IrRhSiZn (space group No. 216); PET-MAD-S 1.6 (machine-learned potential); unit cell volume (16 atoms): 206.9 Å³; volume per atom: 12.93 Å³